Simulation summary

crystal & symmetry & theory & computed least direct gap by G0W0 with spin-orbit coupling [eV] & computed excess of the least direct gap over the band gap by G0W0 with spin-orbit coupling [eV] \\
\hline
BaHBr & P4/nmm & G0W0 from r2SCAN (with r2SCAN's spin-orbit coupling added) & 5.22 & 0.00 \\